Computed values

| Crystal | Space group | System | Method | Remark | Highest power factor over relaxation time (300 K) [×10¹⁰ W/(m K² s)] | Highest power factor over relaxation time (600 K) [×10¹⁰ W/(m K² s)] | Highest power factor over relaxation time (900 K) [×10¹⁰ W/(m K² s)] |
|---|---|---|---|---|---|---|---|
| RbReO4 | I41/a | hole carriers | HSE06 + spin-orbit coupling | The holes are so heavy that they may hop rather than move in bands, which the calculation assumes | 10 | 11 | 10 |
| Ca2ZnBi2 | Cmc21 | conduction-band electrons | HSE06 + spin-orbit coupling | - | 2.9 | 10 | 20 |
| Y4C3 | I-43d | electrons | r²SCAN + spin-orbit coupling | The undoped crystal's own electrons and holes change the coefficient by 10 μV/K or more up to 10¹⁸ per cm³ at 900 K, and the second set's often at heavier doping and lower temperature too. Those values hang on the gap, and on giving electrons and holes the same relaxation time. r2SCAN usually makes a gap too narrow. HSE06 gives these bands a gap of 1.13 eV | 7.0 | 18 | 30 |
| bridgmanite (MgSiO3) | - | hole carriers | HSE06 + spin-orbit coupling | - | 27 | 49 | 58 |
| α-SnSe | Pnma | holes | HSE06 + spin-orbit coupling | - | 11 | 27 | 43 |
| Sb4Se3S3 | Pmc21 | holes | r²SCAN + spin-orbit coupling | The undoped crystal's own electrons and holes change the coefficient by 10 μV/K or more up to 10¹⁸ per cm³ at 900 K, and the second set's often at heavier doping and lower temperature too. Those values hang on the gap, and on giving electrons and holes the same relaxation time. r2SCAN usually makes a gap too narrow. HSE06 gives these bands a gap of 1.40 eV | 10 | 19 | 29 |
| ordered Mg0.5Zn0.5O | R-3m | conduction-band electrons | r²SCAN + spin-orbit coupling | - | 2.3 | 6.3 | 11 |
| SrCdBi2 | I4/mmm | electrons | HSE06 + spin-orbit coupling | - | 73 | 100 | 100 |
| Ba2InSbS5 | Cmc21 | conduction-band electrons | r²SCAN + spin-orbit coupling | - | 13 | 27 | 39 |
| beta-Sn2P2O7 | P-1 | conduction-band electrons | r²SCAN + spin-orbit coupling | - | 4.2 | 9.2 | 12 |
| BeZnGe2As4 | I-42m | holes | r²SCAN + spin-orbit coupling | The undoped crystal's own electrons and holes change the coefficient by 10 μV/K or more up to 10¹⁹ per cm³ at 300 K, up to 10²⁰ at 600 K and up to 10²⁰ at 900 K, and the second set's often at heavier doping and lower temperature too. Those values, of which some even have their sign reversed, hang on the gap, and on giving electrons and holes the same relaxation time. r2SCAN can close a real gap. HSE06 gives these bands a gap of 0.37 eV | 8.0 | 30 | 60 |
| topaz-type Al2GeO4F2 | - | conduction-band electrons | r²SCAN + spin-orbit coupling | - | 2.8 | 7.7 | 14 |